NaZnBN2 (space group #119) by HSE06 => net moment 0.00 μB per formula unit
VInF3 (vanadium indium fluoride) (space group #221) by LDA (VWN) => total spin moment 0.00 μB per formula unit
RbAlW2O8 (space group P-3m1) by r2SCAN => magnetic moment 0.00 μB/formula unit
Mg3CoSi2O8 (space group #26) by LAK (remark: another spin order may be lower) => total magnetic moment 3.00 μB/formula unit
MnCuF4 (space group Cmmm) by PBEsol (remark: another spin order may be lower) => magnetic moment per formula unit 4.00 μB
RbBi(IO3)4 (space group Cc) by r2SCAN+rVV10 => net moment per formula unit 0.00 μB
kotulskite (PdTe) (space group P63/mmc) by r2SCAN => total spin moment 0.00 μB/formula unit
Pt2GaGe (platinum gallium germanide) (space group #26) by r2SCAN => total spin moment 0.00 μB/formula unit
SrLuScGa2OS6 (space group P312) by r2SCAN+rVV10 => total magnetic moment per formula unit 0.00 μB
Ce-Th compound CeTh7 (space group #225) by r2SCAN => magnetic moment 0.66 μB per formula unit
W3TeF16 (space group #1) by r2SCAN+rVV10 => magnetic moment 0.00 μB per formula unit
marcasite CoS2 by r2SCAN+rVV10 (remark: the magnetic order is undecided) => total spin moment per formula unit 0.00 μB
Mn-Fe-Ni compound MnFe2Ni3 (space group #12) by BLYP (remark: another spin order may be lower) => magnetic moment 9.29 μB per formula unit
SnSO4 (space group #62) by r2SCAN => magnetic moment per formula unit 0.00 μB
Sr4Ni6MoO16 (space group Fmm2) by PBE+U => magnetic moment 0.00 μB/formula unit
Nb-Fe compound Nb5Fe (space group #123) by LDA => net moment 0.26 μB/formula unit